CdSbCl (space group P2_1/m, no. 11) by r²SCAN+D3(BJ) (remark: doubtful: it relaxed to a cell whose proportions differ from the given one's by over 8%) → conventional cell volume 175.0 Å³, number of atoms in the cell 6